Calculations on cubic Zn2CuZr (F-43m) with r2SCAN yield a permittivity at 633 nm (ε1) of -0.08 and a permittivity at 633 nm (ε2) of 20. With PET-OMat-S (machine-learned potential), we obtain for hexagonal MgHf4C2As (P-6m2) a lowest optical phonon at the zone centre (negative if imaginary) of 53.53 cm⁻¹. Calculations on monoclinic Re2W3Al4O21 (Pc) with r2SCAN yield a volume of 13.2 Å³/atom. Calculations on tetragonal Nb2BiInO8 (I-4) with CHGNet 0.3.0+D3(BJ) (machine-learned potential) yield a shear modulus (Hill average) of 19.05 GPa, a Young's modulus (Hill average) of 54.61 GPa, an elastic constant C11 of 224.2 GPa, an elastic constant C12 of 118.5 GPa, an elastic constant C13 of 94.05 GPa and an elastic constant C33 of 182.8 GPa. Calculations on tetragonal Pb2STe (I-42d) with r2SCAN (remark: without LO-TO splitting) yield a highest zone-center phonon frequency of 184 cm-1. With r2SCAN, we obtain for La8Ir4In (C2/m) an electrons per atom (filled shells, In 5s) of 1.4, a band centre from the Fermi level (filled shells, In 5s) of -5.11 eV, an electrons per atom (filled shells, In 5p) of 2.2 and a band centre from the Fermi level (filled shells, In 5p) of -1.04 eV. Calculations on triclinic SnSr4N4 (P-1) with r2SCAN shifted to the HSE06 gap yield a computed onset above band gap of 0.27 eV, an onset of direct absorption at 10 per μm of 2.76 eV, a direct absorption at 589 nm of 2.1 per μm and an efficiency of an ideal solar cell 0.5 μm thick by direct absorption of 21.7 %. Calculations on TiCl3 (P-1) with HSE06 yield a computed least direct gap of 2.66 eV. With r2SCAN + SOC, we obtain for holes in RbSb2Se4 (P-1) (remark: The undoped crystal's own electrons and holes change the coefficient by 10 μV/K or more up to 10¹⁸ per cm³ at 900 K, and the second set's often at heavier doping and lower temperature too. Those values hang on the gap, and on giving electrons and holes the same relaxation time. r2SCAN usually makes a gap too narrow. HSE06 gives these bands a gap of 1.56 eV) a Seebeck coefficient at 300 K (doping 1e+18 per cm³) of 540 μV/K, a Seebeck coefficient at 300 K (doping 1e+19 per cm³) of 342 μV/K, a Seebeck coefficient at 300 K (doping 1e+20 per cm³) of 154 μV/K and a Seebeck coefficient at 300 K (doping 1e+21 per cm³) of 41 μV/K. With PBEsol, we obtain for bixbyite Ga2O3 (under an applied pressure of 1.5 GPa) a lowest optical phonon at the zone centre (negative if imaginary) of 140.5 cm⁻¹, a mean electronic relative permittivity of 4.302, a long-wavelength refractive index (mean over directions) of 2.074 and a birefringence (extraordinary less ordinary index) of 0.000. Experiment gives Ga2O3 (C2/m) at ambient pressure a refractive index of 1.93. Experiment gives Ga2O3 (β, C2/m) at ambient pressure an electronic permittivity of 3.53. With HSE06 + SOC, we obtain for hole transport in rhombohedral In4ZnP4S (R3m) a Seebeck coefficient at 900 K (doping 1e+18 per cm³) of 617 μV/K, a Seebeck coefficient at 900 K (doping 1e+19 per cm³) of 420 μV/K, a Seebeck coefficient at 900 K (doping 1e+20 per cm³) of 228 μV/K and a Seebeck coefficient at 900 K (doping 1e+21 per cm³) of 82 μV/K. With HSE06 + SOC, we obtain for negative charge carriers (e⁻) in monoclinic WBiSbO6 (C2) a Seebeck coefficient at 300 K (doping 1e+18 per cm³) of -534 μV/K, a Seebeck coefficient at 300 K (doping 1e+19 per cm³) of -336 μV/K, a Seebeck coefficient at 300 K (doping 1e+20 per cm³) of -142 μV/K and a Seebeck coefficient at 300 K (doping 1e+21 per cm³) of -34 μV/K. Calculations on monoclinic RuCaSr2O6 (P2_1/c) with r2SCAN yield a log moment slope with log volume of 0.08. With HSE06, we obtain for monoclinic PuCa2BaCl8 (P2/m) a computed band gap of 1.63 eV. Calculations on orthorhombic Sn2AlPd8 (Immm) with r2SCAN yield a mean interband ε2 from 800 to 2500 nm of 34. With r2SCAN, we obtain for triclinic Rh2Ni7Fe (P-1) a field gradient Vzz (Fe) of -2.27 ×10²¹ V/m², a field gradient's asymmetry (Fe) of 0.34, a field gradient Vzz (Rh) of 1.56 ×10²¹ V/m² and a field gradient's asymmetry (Rh) of 0.03. Calculations on α-La2S3 (at T = 300 K) with r2SCAN+rVV10 yield a frequency below which heat is carried in 100 nm grains (50%) of 65 cm-1 and a frequency below which heat is carried in 100 nm grains (90%) of 136 cm-1. With r2SCAN with the RPA's correction, we obtain for the neutral V_Al defect in tetragonal Al4Ba (I4/mmm) an energy of a vacancy of the most electronegative element with the RPA's correction of 1.41 eV. Calculations on hexagonal Ti4C2AsSe (P-6m2) with r2SCAN yield a unscreened plasma energy of free electrons of 3.31 eV, a least unscreened plasma energy over polarisations of 2.71 eV, a lowest plasmon of 9.72 eV, a sunlight absorbed by an opaque piece of 48 %, a daylight through a 10 nm film of 33 % and a width of hyperbolic range of 0.00 eV. Calculations on monoclinic K2Rb2Sb2O5 (Cm) with r2SCAN shifted to the HSE06 gap yield an onset of direct absorption at 1 per μm of 4.24 eV, a computed onset above band gap of 0.10 eV, an onset of direct absorption at 10 per μm of 4.31 eV, a direct absorption at 589 nm of 0.00 per μm and an efficiency of an ideal solar cell 0.5 μm thick by direct absorption of 0.0 %. Calculations on a (110) slab of tetragonal MoTi2Mg (P4/mmm) (film 11.4 angstroms in thickness) with optPBE-vdW yield a computed band gap of 0.00 eV. With r2SCAN+rVV10, we obtain for Ta2PdSe2S4 (C2/m) a plasma frequency of 0.51 eV, a rms Fermi velocity of 2.36 ×10⁵ m/s, a resistivity times mean free path of 516 ×10⁻¹⁶ Ω m², a lowest plasma frequency of 0.16 eV, a highest plasma frequency of 0.81 eV and a resistivity times mean free path along best axis of 216 ×10⁻¹⁶ Ω m². With r2SCAN, we obtain for orthorhombic Sn2Pd5La (Immm) an interband ε2 (0.5 eV) of 80, an interband ε2 (0.75 eV) of 45, an interband ε2 (1 eV) of 37, an interband ε2 (1.25 eV) of 29, an interband ε2 (1.5 eV) of 22 and an interband ε2 (2 eV) of 18. Calculations on Al0.62Y0.21Hf0.17Ox glass with r2SCAN+rVV10 (remark: a learned potential made the glass; this method failed its lab check; its conductivities tend to be low) yield a Allen-Feldman thermal conductivity at 300 K of 0.992 W/(m K) and a thermal diffusivity at 300 K of 0.407 mm²/s. With HSE06 with spin-orbit coupling where it matters, at 300 K, we obtain for tetragonal HgAg2GeTe4 (I-4) a density-of-states mass of the holes in HSE06 of 0.53 mₑ. With r2SCAN+rVV10, we obtain for Ba2Ca4Bi3F2 (I4/mmm) a resistivity times mean free path along worst axis of 550 ×10⁻¹⁶ Ω m² and a spin polarisation of current of 59 %. Calculations on monoclinic Bi4Sc2Sr3 (C2/m) with r2SCAN+rVV10 yield an electrons per atom (filled shells, Sc 3d) of 1.7, a band centre from the Fermi level (filled shells, Sc 3d) of -1.94 eV, an electrons per atom (filled shells, Bi 6s) of 1.8, a band centre from the Fermi level (filled shells, Bi 6s) of -10.83 eV, an electrons per atom (filled shells, Bi 6p) of 4.4 and a band centre from the Fermi level (filled shells, Bi 6p) of -2.27 eV. Calculations on the cubic MgS(100)/cubic GeTe(100) interface with r2SCAN+rVV10 yield a work of separation of 0.36 J/m², a shortest distance across of 3.16 Å and an interface dipole of -0.27 eV. Calculations on orthorhombic ZnSr2SbAs (Cmc2_1) with r2SCAN+rVV10 and r2SCAN yield a mean longitudinal polar phonon of 20 meV. With HSE06, we obtain for tetragonal NdPr4N5 (I4) (remark: 4f levels left out) a computed band gap of 0.65 eV. With r2SCAN, we obtain for hexagonal ScTe (P6_3/mmc) an interband ε2 (0.5 eV) of 66, an interband ε2 (0.75 eV) of 55, an interband ε2 (1 eV) of 26, an interband ε2 (1.25 eV) of 14, an interband ε2 (1.5 eV) of 8.8 and an interband ε2 (2 eV) of 3.2. Calculations on rhombohedral MoY6O12 (R-3) (uniaxial strain ε = +1.5% along [11-20]) with HSE06 yield a computed smallest direct gap of 3.713 eV.